DFT results

| compound | space group | theory | result |
|---|---|---|---|
| Sr2ZrTiO6 | I4/m | DFT-PBEsol | conventional cell volume 254.4 Å³; number of formula units Z 2 |
| K2Cr4O9 | #84 | PBE+U | conventional cell volume 482.4 Å³; number of formula units Z 2 |
| MoIr3 | #221 | DFT-PBE | conventional cell volume 58.51 Å³; number of formula units Z 1 |
| MgZr2Au3 | #123 | SevenNet-l3i5 (machine-learned potential) | conventional cell volume 116.9 Å³; number of formula units Z 1 |
| BaSr2Ca3 | #123 | PET-OMat-S (machine-learned potential) | conventional cell volume (Z = 1) 296.4 Å³ |
| GaScO3 | R3 | DFT-PBEsol | conventional cell volume (hexagonal axes) 330.4 Å³; number of formula units Z 6 |
| NaTa3N4 | #164 | r2SCAN+rVV10 | conventional cell volume 88.72 Å³; number of formula units Z 1 |
| Ti3Al2Cu | #164 | MACE-MPA-0 (machine-learned potential) | conventional cell volume 93.89 Å³; number of formula units Z 1; volume per atom 15.65 Å³ |